DFT results

Ba₂ZnS₃ (space group Pnma) by r2SCAN+rVV10 and r2SCAN => dominant Raman mode frequency 313 cm-1, area percentage of the strongest Raman peak 14, Raman scattering efficiency S of the strongest mode 83 ×10⁻⁹ per cm per sr, total Raman scattering efficiency 610 ×10⁻⁹ per cm per sr, mean ε∞ 5.01
La2Pd2O7 (space group Fd-3m) by DFT-r2SCAN => dominant Raman mode frequency 299 cm-1, area percentage of the strongest Raman peak 40, Raman scattering efficiency S of the strongest mode 1300 ×10⁻⁹ per cm per sr, total Raman scattering efficiency 3300 ×10⁻⁹ per cm per sr, mean ε∞ 8.70
alpha-BaSn(PO₄)₂ by DFT-r2SCAN => dominant Raman mode frequency 359 cm-1, area percentage of the strongest Raman peak 43, Raman scattering efficiency S of the strongest mode 91 ×10⁻⁹ per cm per sr, total Raman scattering efficiency 210 ×10⁻⁹ per cm per sr, mean ε∞ 2.78
CaP (space group P-62m) by DFT-r2SCAN => dominant Raman mode frequency 385 cm-1, area percentage of the strongest Raman peak 67, Raman scattering efficiency S of the strongest mode 3800 ×10⁻⁹ per cm per sr, total Raman scattering efficiency 5700 ×10⁻⁹ per cm per sr, mean ε∞ 7.27
BaB₄S₇ (space group Pmn2₁) by DFT-r2SCAN => dominant Raman mode frequency 348 cm-1, area percentage of the strongest Raman peak 10, Raman scattering efficiency S of the strongest mode 97 ×10⁻⁹ per cm per sr, total Raman scattering efficiency 1000 ×10⁻⁹ per cm per sr, mean ε∞ 5.94
BiIn₂S₄ (space group P4/nnc) by r2SCAN+rVV10 and r2SCAN => dominant Raman mode frequency 319 cm-1, area percentage of the strongest Raman peak 27, Raman scattering efficiency S of the strongest mode 1700 ×10⁻⁹ per cm per sr, total Raman scattering efficiency 6200 ×10⁻⁹ per cm per sr, mean ε∞ 6.52
TiV₂O₇ (space group Pa-3) by DFT-r2SCAN => dominant Raman mode frequency 744 cm-1, area percentage of the strongest Raman peak 55, Raman scattering efficiency S of the strongest mode 2300 ×10⁻⁹ per cm per sr, total Raman scattering efficiency 4200 ×10⁻⁹ per cm per sr, mean ε∞ 4.86
Ag2SiSe3 (space group Cmc21) by r2SCAN+rVV10 and r2SCAN => dominant Raman mode frequency 204 cm-1, area percentage of the strongest Raman peak 35, Raman scattering efficiency S of the strongest mode 3600 ×10⁻⁹ per cm per sr, total Raman scattering efficiency 10000 ×10⁻⁹ per cm per sr, mean ε∞ 7.59
ZnPdPt2O6 (space group Cmmm) by DFT-r2SCAN => dominant Raman mode frequency 725 cm-1, area percentage of the strongest Raman peak 21, Raman scattering efficiency S of the strongest mode 1300 ×10⁻⁹ per cm per sr, total Raman scattering efficiency 6100 ×10⁻⁹ per cm per sr, mean ε∞ 9.06
Ba4As2O (space group I4mm) by r2SCAN+rVV10 and r2SCAN => dominant Raman mode frequency 61 cm-1, area percentage of the strongest Raman peak 27, Raman scattering efficiency S of the strongest mode 730 ×10⁻⁹ per cm per sr, total Raman scattering efficiency 2700 ×10⁻⁹ per cm per sr, mean ε∞ 7.64
ordered Cd₀.₂Zn₀.₈Te₀.₈Se₀.₂ (space group Imm2) by r2SCAN+rVV10 and r2SCAN => dominant Raman mode frequency 58 cm-1, area percentage of the strongest Raman peak 20, Raman scattering efficiency S of the strongest mode 95 ×10⁻⁹ per cm per sr, total Raman scattering efficiency 470 ×10⁻⁹ per cm per sr, mean ε∞ 7.56
CdZnTe2 (space group P-4m2) by r2SCAN+rVV10 and r2SCAN => dominant Raman mode frequency 138 cm-1, area percentage of the strongest Raman peak 66, Raman scattering efficiency S of the strongest mode 120 ×10⁻⁹ per cm per sr, total Raman scattering efficiency 180 ×10⁻⁹ per cm per sr, mean ε∞ 7.69
BaSr₂Sb₂ (space group P-3m1) by r2SCAN+rVV10 and r2SCAN => dominant Raman mode frequency 97 cm-1, area percentage of the strongest Raman peak 70, Raman scattering efficiency S of the strongest mode 1600 ×10⁻⁹ per cm per sr, total Raman scattering efficiency 2300 ×10⁻⁹ per cm per sr, mean ε∞ 6.96
Heusler UNi₂Sn by DFT-r2SCAN (remark: In frozen waves, with the same functional and other k-points, the mode nearest to the one at 71 cm⁻¹ lies at 58, so that frequency is doubtful) => dominant Raman mode frequency 71 cm-1
SrTeO₃·H₂O (space group P2₁/c) by r2SCAN+rVV10 and r2SCAN => dominant Raman mode frequency 740 cm-1, area percentage of the strongest Raman peak 15, Raman scattering efficiency S of the strongest mode 140 ×10⁻⁹ per cm per sr, total Raman scattering efficiency 930 ×10⁻⁹ per cm per sr, mean ε∞ 3.10
BeSiSb₂ (space group I-42d) by r2SCAN+rVV10 and r2SCAN => dominant Raman mode frequency 486 cm-1, area percentage of the strongest Raman peak 26, Raman scattering efficiency S of the strongest mode 7300 ×10⁻⁹ per cm per sr, total Raman scattering efficiency 28000 ×10⁻⁹ per cm per sr, mean ε∞ 12.12